Computed values

At the r2SCAN meta-GGA level, Zr3Pd3Zn2 [P63/mcm, #193] shows a Re εr at 633 nm wavelength of 2.8 and an imaginary part of the dielectric constant at a wavelength of 633 nm of 23.